Formula & Symmetry & Functional & ⟨V_Bader⟩(Na) [Å3] & ⟨V_Bader⟩(Sm) [Å3] & ⟨V_Bader⟩(Si) [Å3] & ⟨V_Bader⟩(O) [Å3] & ⟨V_Bader⟩(F) [Å3] \\
\hline
tetragonal Na₅Sm₄Si₄O₁₆F & I4̄ & r²SCAN & 8.8 & 14.6 & 2.8 & 15.8 & 12.2 \\